Computed values

hybrid DFT (HSE06) gives BaTb2O4 in Pnma (remark: 4f levels left out) a theoretical band gap of 4.72 eV.